Co3Si4O12 (C2); r2SCAN+U; formation energy -2.37 eV/atom
CsAuF2 (I4/mcm, no. 140); HSE06; formation energy -1.74 eV/atom
A15 Ti3Hg (Pm-3n, no. 223); PET-OMAD-S (machine-learned potential); formation energy -0.21 eV/atom
rock-salt CdTe (Fm-3m, no. 225); PBE; formation energy -0.28 eV/atom; vs experiment: CdTe (F-43m): formation enthalpy -93 kJ/mol
TaNbC2 (P-6m2); PBE; formation energy -0.22 eV/atom
ReSiP (I4mm); r2SCAN; formation energy 0.18 eV/atom
Ni2H (P4/nmm); r2SCAN; formation energy 0.02 eV/atom; vs experiment: NiH0.5 (alloy): formation enthalpy -2.2 kJ/mol (298 K, calorimetry)
CoPO4·H2O (C2/c, no. 15); r2SCAN+U; formation energy -1.67 eV/atom
Fe2NiPd2Pt3 (Pmm2, no. 25); r2SCAN; formation energy -0.25 eV/atom
Ce4BiO4I (P4/mmm, no. 123); r2SCAN+rVV10; formation energy -2.97 eV/atom
CdAl2SnP4 (I-42m, no. 121); r2SCAN; formation energy -0.45 eV/atom
FeAlN2F6 (Ima2, no. 46); r2SCAN+U; formation energy -2.59 eV/atom
SrBi2O4 (I4/mmm, no. 139); HSE06; formation energy -1.60 eV/atom
LiGa2 (P4/mmm, no. 123); r2SCAN; formation energy -0.17 eV/atom
ordered Sc0.5In0.5N (P3m1, no. 156); LDA (remark: doubtful: it includes the strain energy of another functional's geometry); formation energy -1.08 eV/atom
SrCdZn (P-6m2, no. 187); r2SCAN; formation energy -0.28 eV/atom